## hafnium molybdate (space group P3̄m1), mobile electrons
r2SCAN with spin–orbit coupling results
peak relaxation-time-normalized power factor at 300 K: 9.2 ×10¹⁰ W/(m K² s)
peak relaxation-time-normalized power factor at 600 K: 27 ×10¹⁰ W/(m K² s)
peak relaxation-time-normalized power factor at 900 K: 42 ×10¹⁰ W/(m K² s)

## SrHfO3 (space group Pnma), electrons
r2SCAN with spin–orbit coupling results
peak relaxation-time-normalized power factor at 300 K: 7.8 ×10¹⁰ W/(m K² s)
peak relaxation-time-normalized power factor at 600 K: 29 ×10¹⁰ W/(m K² s)
peak relaxation-time-normalized power factor at 900 K: 57 ×10¹⁰ W/(m K² s)

## trilithium niobate (space group P2/c), mobile electrons
HSE06 with spin–orbit coupling results
peak relaxation-time-normalized power factor at 300 K: 14 ×10¹⁰ W/(m K² s)
peak relaxation-time-normalized power factor at 600 K: 27 ×10¹⁰ W/(m K² s)
peak relaxation-time-normalized power factor at 900 K: 30 ×10¹⁰ W/(m K² s)

## ScAl3N4 (space group Cm), electrons
HSE06 with spin–orbit coupling results
(S²σ/τ)_max at T = 300 K subject to abs(S) ≥ 100 μV/K: 2.3 ×10¹⁰ W/(m K² s)

## B2 RhSc (space group Pm3̄m), mobile electrons
r2SCAN with spin–orbit coupling results
remark: The undoped crystal's own electrons and holes change the coefficient by 10 μV/K or more up to 10²¹ per cm³ at 300 K, up to 10²¹ at 600 K and up to 10²¹ at 900 K, and the second set's often at heavier doping and lower temperature too. Those values hang on the overlap, and on giving electrons and holes the same relaxation time
peak relaxation-time-normalized power factor at 300 K: 0.76 ×10¹⁰ W/(m K² s)
peak relaxation-time-normalized power factor at 600 K: 4.3 ×10¹⁰ W/(m K² s)
peak relaxation-time-normalized power factor at 900 K: 10 ×10¹⁰ W/(m K² s)

## LiSbSr (space group Pnma), p-type carriers
r2SCAN with spin–orbit coupling results
remark: The undoped crystal's own electrons and holes change the coefficient by 10 μV/K or more up to 10¹⁸ per cm³ at 900 K, and the second set's often at heavier doping and lower temperature too. Those values hang on the gap, and on giving electrons and holes the same relaxation time. r2SCAN usually makes a gap too narrow. HSE06 gives these bands a gap of 1.01 eV
(S²σ/τ)_max at T = 300 K subject to abs(S) ≥ 100 μV/K: 2.9 ×10¹⁰ W/(m K² s)

## Sr2BiInO6 (space group P21/c), holes
r2SCAN with spin–orbit coupling results
peak relaxation-time-normalized power factor at 300 K: 18 ×10¹⁰ W/(m K² s)
peak relaxation-time-normalized power factor at 600 K: 30 ×10¹⁰ W/(m K² s)
peak relaxation-time-normalized power factor at 900 K: 30 ×10¹⁰ W/(m K² s)

## ordered ZnSe₀.₇₅S₀.₂₅ (space group P4̄3m), p-type carriers
HSE06 with spin–orbit coupling results
(S²σ/τ)_max at T = 300 K subject to abs(S) ≥ 100 μV/K: 7.1 ×10¹⁰ W/(m K² s)
(S²σ/τ)_max at T = 600 K subject to abs(S) ≥ 100 μV/K: 27 ×10¹⁰ W/(m K² s)

## AsGePZn (space group Cc), mobile electrons
r2SCAN with spin–orbit coupling results
peak relaxation-time-normalized power factor at 300 K: 20 ×10¹⁰ W/(m K² s)
peak relaxation-time-normalized power factor at 600 K: 64 ×10¹⁰ W/(m K² s)
peak relaxation-time-normalized power factor at 900 K: 110 ×10¹⁰ W/(m K² s)

## BaF₅ISn₂ (space group Pmma), p-type carriers
r2SCAN with spin–orbit coupling results
peak relaxation-time-normalized power factor at 300 K: 5.3 ×10¹⁰ W/(m K² s)
peak relaxation-time-normalized power factor at 600 K: 8.9 ×10¹⁰ W/(m K² s)
peak relaxation-time-normalized power factor at 900 K: 12 ×10¹⁰ W/(m K² s)

## zeolite Li-ABW (LiAlSiO₄·H₂O), p-type carriers
r2SCAN with spin–orbit coupling results
remark: The holes are so heavy that they may hop rather than move in bands, which the calculation assumes
peak relaxation-time-normalized power factor at 300 K: 9.7 ×10¹⁰ W/(m K² s)
peak relaxation-time-normalized power factor at 600 K: 12 ×10¹⁰ W/(m K² s)
peak relaxation-time-normalized power factor at 900 K: 12 ×10¹⁰ W/(m K² s)

## rock-salt dysprosium monophosphide, mobile electrons
r2SCAN with spin–orbit coupling results
remark: The undoped crystal's own electrons and holes change the coefficient by 10 μV/K or more up to 10²⁰ per cm³ at 300 K, up to 10²⁰ at 600 K and up to 10²¹ at 900 K, and the second set's often at heavier doping and lower temperature too. Those values hang on the overlap, and on giving electrons and holes the same relaxation time. r2SCAN can close a real gap. In the DFT code and without spin-orbit coupling, HSE06 gives these bands no gap
peak relaxation-time-normalized power factor at 300 K: 2.1 ×10¹⁰ W/(m K² s)
peak relaxation-time-normalized power factor at 600 K: 8.1 ×10¹⁰ W/(m K² s)
peak relaxation-time-normalized power factor at 900 K: 17 ×10¹⁰ W/(m K² s)